First-principles data

KOsOBr4 (space group #12)
functional: r²SCAN+rVV10
elastic stiffness constant C44: 19.1 GPa
elastic stiffness constant C55: 12.1 GPa
elastic stiffness constant C66: 10.2 GPa
elastic stiffness constant C15: -2.7 GPa
elastic stiffness constant C25: -1.3 GPa
elastic stiffness constant C35: -0.3 GPa

CaTaN2 (space group R-3m)
functional: PBEsol
mean density of states in a window of roughly ±0.4 eV centred on EF: 0.310 states/eV per atom